First-principles data

tetragonal ZrPd<sub>5</sub>In intermetallic in P4/mmm was studied in r2SCAN, where its volume of the unit cell (Z = 1) equals 121.6 Å³ and its volume per atom equals 17.36 Å³.